Simulation summary

## Gd2Ti2O7 [No. 227], La-on-Gd substitution, 1 in 8
PBEsol results
substitution energy E_sub: 0.1 eV

## In3GaAl3P7 [No. 160], Sn-on-In substitution (site 1 of 3), 1 in 9
HSE06 results
substitution energy E_sub: 1.7 eV

## ScPd6Sb [P4/mmm], As substituting for Sb, 1 in 4
rMS-RPBEl results
remark: doubtful: it includes the strain energy of another functional's geometry
substitution energy E_sub: 1.0 eV

## HfNb4MoN6 [No. 146], C-on-N substitution (site 1 of 2), 1 in 24
PBEsol results
substitution energy E_sub: 1.3 eV